Crystal; Space group; System; Functional; Remark; Result; observed
Ti2Ga5; P4/mbm; -; r²SCAN; -; "energy above hull 22 meV/atom; cohesive energy 3.78 eV/atom; states at Fermi level 0.43 per eV per atom; unenhanced Sommerfeld coefficient 7.07 mJ/(mol K²); density 6.41 g/cm³"; -
Ba3Ca2Si2N6; No. 15; -; r²SCAN; -; "isochoric heat capacity (50 K) 57 J/(mol K); isochoric heat capacity (100 K) 124 J/(mol K); isochoric heat capacity (200 K) 204 J/(mol K); isochoric heat capacity (298 K) 250 J/(mol K); isochoric heat capacity (600 K) 299 J/(mol K); isochoric heat capacity (1000 K) 315 J/(mol K)"; -
CrB-type HfAl; Cmcm; -; r²SCAN; -; "vibrational entropy (50 K) 6.4 J/(mol K); vibrational entropy (100 K) 20.4 J/(mol K); vibrational entropy (200 K) 44.6 J/(mol K); vibrational entropy (298 K) 61.8 J/(mol K); vibrational entropy (600 K) 95.0 J/(mol K); vibrational entropy (1000 K) 120.0 J/(mol K)"; -
SrPdPtSn2; No. 129; -; r²SCAN; -; "energy above hull 34 meV/atom; cohesive energy 4.40 eV/atom; states at Fermi level 0.43 per eV per atom; unenhanced Sommerfeld coefficient 5.05 mJ/(mol K²); density 8.95 g/cm³; formation energy with spin-orbit coupling -0.757 eV/atom"; -
CuGaBrCl3; No. 1; -; r²SCAN+rVV10; -; "vibrational entropy (50 K) 42.6 J/(mol K); vibrational entropy (100 K) 97.2 J/(mol K); vibrational entropy (200 K) 177.6 J/(mol K); vibrational entropy (298 K) 231.6 J/(mol K); vibrational entropy (600 K) 332.4 J/(mol K); vibrational entropy (1000 K) 408.0 J/(mol K)"; -
Sc3NiAl3Si2; No. 189; -; PBEsol+DMFT; -; electronic heat capacity coefficient γ 8.721 mJ/(mol K²); -
Sc7Au2Te2; No. 44; -; r²SCAN; -; "energy above hull 27 meV/atom; cohesive energy 4.46 eV/atom; states at Fermi level 0.79 per eV per atom; unenhanced Sommerfeld coefficient 20.4 mJ/(mol K²); density 6.31 g/cm³; formation energy with spin-orbit coupling -0.879 eV/atom"; -
RuIrGeSi; No. 99; -; PBEsol+DMFT; -; electronic heat capacity coefficient γ 4.392 mJ/(mol K²); -
Co2PtSi4; No. 166; -; r²SCAN; -; "energy above hull 82 meV/atom; cohesive energy 5.25 eV/atom; states at Fermi level 0.42 per eV per atom; unenhanced Sommerfeld coefficient 6.86 mJ/(mol K²); density 7.58 g/cm³; formation energy with spin-orbit coupling -0.418 eV/atom"; -
L12 TiIr3; -; -; PBEsol+DMFT; -; electronic heat capacity coefficient γ 7.052 mJ/(mol K²); -
VZn5; Cmmm; -; PBEsol+DMFT; -; electronic heat capacity coefficient γ 14.148 mJ/(mol K²); -
Y2RuIr3Ga4; P-4m2; -; r²SCAN; -; "energy above hull 44 meV/atom; cohesive energy 5.45 eV/atom; states at Fermi level 0.44 per eV per atom; unenhanced Sommerfeld coefficient 10.4 mJ/(mol K²); density 10.44 g/cm³; formation energy with spin-orbit coupling -0.709 eV/atom"; -
Ti3S; Cmcm; (010) surface, 9.2 Å film; PBEsol+DMFT; -; electronic heat capacity coefficient γ 11.644 mJ/(mol K²); -
Ru3Rh; Pmm2; -; r²SCAN; -; "energy above hull 16 meV/atom; cohesive energy 6.07 eV/atom; states at Fermi level 0.86 per eV per atom; unenhanced Sommerfeld coefficient 8.16 mJ/(mol K²); density 12.46 g/cm³"; -
MgZnO2; Pmc21; -; r²SCAN, quasi-harmonic to first order, at constant pressure, with the electrons' part, if any; -; heat capacity at constant pressure at 300 K by r2SCAN 76.8 J/(mol K); -
ScNi2Pt2Au; No. 44; ε_biax = +0.8% in the (001) plane; PBEsol+DMFT; -; electronic heat capacity coefficient γ 18.966 mJ/(mol K²); -
Au7GaGe2; No. 65; -; r²SCAN; -; "energy above hull 61 meV/atom; cohesive energy 3.44 eV/atom; states at Fermi level 0.33 per eV per atom; unenhanced Sommerfeld coefficient 7.7 mJ/(mol K²); density 13.56 g/cm³; formation energy with spin-orbit coupling 0.012 eV/atom"; -
TlLaTe4; P4/nbm; -; r²SCAN+rVV10, harmonic, at constant volume; -; harmonic heat capacity at 298 K by r2SCAN 147.0 J/(mol K); -
Ni14RuIr; No. 38; -; r²SCAN; -; "energy above hull 58 meV/atom; cohesive energy 4.86 eV/atom; states at Fermi level 1.16 per eV per atom; unenhanced Sommerfeld coefficient 43.7 mJ/(mol K²); density 10.43 g/cm³; formation energy with spin-orbit coupling 0.049 eV/atom"; -
UPH; No. 187; -; r²SCAN; -; "energy above hull 63 meV/atom; cohesive energy 4.67 eV/atom; states at Fermi level 0.06 per eV per atom; unenhanced Sommerfeld coefficient 0.42 mJ/(mol K²); density 9.37 g/cm³; formation energy with spin-orbit coupling -0.959 eV/atom"; -
TmZrSb; I4/mmm; -; r²SCAN; -; "energy above hull 0.0 meV/atom; states at Fermi level 0.93 per eV per atom; unenhanced Sommerfeld coefficient 6.60 mJ/(mol K²); density 8.57 g/cm³; net moment without 4f moments 0.19 μB per formula unit; formation energy with spin-orbit coupling -0.894 eV/atom"; -
Ba3CaPt; No. 221; -; r²SCAN; -; "energy above hull 62 meV/atom; cohesive energy 3.20 eV/atom; states at Fermi level 0.64 per eV per atom; unenhanced Sommerfeld coefficient 7.55 mJ/(mol K²); density 4.33 g/cm³; formation energy with spin-orbit coupling -0.393 eV/atom"; -
Ba3Bi2Te2S4; R-3m; -; r²SCAN+rVV10; -; "isochoric heat capacity (50 K) 129 J/(mol K); isochoric heat capacity (100 K) 212 J/(mol K); isochoric heat capacity (200 K) 255 J/(mol K); isochoric heat capacity (298 K) 265 J/(mol K); isochoric heat capacity (600 K) 272 J/(mol K); isochoric heat capacity (1000 K) 274 J/(mol K)"; -
amorphous In6Sb13Se81; -; -; r²SCAN+rVV10; a learned potential made the glass; "vibrational entropy at 300 K 5.36 k_B per atom; zero-point energy 23.1 meV/atom"; -
NbPd; No. 123; -; PET-OMAD-S (machine-learned potential); -; entropy at 298.15 K 69.54 J/(mol K); -
Ti3PtCo2; No. 123; -; PBEsol+DMFT; -; electronic heat capacity coefficient γ 28.428 mJ/(mol K²); -
NbB2; No. 166; -; PBEsol+DMFT; -; electronic heat capacity coefficient γ 0.858 mJ/(mol K²); NbB2 (P6/mmm): Sommerfeld coefficient 2.361 mJ/(mol K²)
Rh; No. 194; -; r²SCAN; -; entropy at 298.15 K 32.39 J/(mol K); Rh (fcc, Fm-3m): standard entropy 31.8 J/(mol K) (298 K)
FePdSb4; No. 14; (010) face, d_slab = 6.4 Å; PBEsol+DMFT; -; electronic heat capacity coefficient γ 15.780 mJ/(mol K²); -
Pd6P; No. 14; -; r²SCAN; -; "energy above hull 0.0 meV/atom; cohesive energy 4.33 eV/atom; states at Fermi level 0.46 per eV per atom; unenhanced Sommerfeld coefficient 7.49 mJ/(mol K²); density 10.58 g/cm³"; -
CoRuRh4; No. 47; -; r²SCAN; -; "energy above hull 66 meV/atom; cohesive energy 5.41 eV/atom; states at Fermi level 1.24 per eV per atom; unenhanced Sommerfeld coefficient 17.52 mJ/(mol K²); density 11.87 g/cm³"; -
Ruddlesden-Popper Ba2SnO4; -; -; r²SCAN+rVV10, harmonic; -; "ratio of the lowest phonon gap's upper edge to its lower (1 if there is no gap) by r2SCAN 1.07; zero-point energy by r2SCAN 50.0 meV per atom; vibrational entropy at 298 K by r2SCAN 182.0 J/(mol K)"; -